Simulation summary

## ThI3Br (P41)
r2SCAN+rVV10 results
cell volume: 745.6 Å³
number of atoms in the cell: 20
volume per atom: 37.28 Å³

## Y2PSb (P4/mmm)
DFT (PBEsol) results
cell volume: 101.7 Å³
number of formula units Z: 1
volume per atom: 25.41 Å³

## Hg3GeSe2F6 (P-3m1)
r2SCAN+rVV10 results
cell volume (12 atoms): 220.8 Å³

## NaCuSe2 (Pnnm)
r2SCAN meta-GGA results
cell volume (8 atoms): 180.9 Å³
volume per atom: 22.61 Å³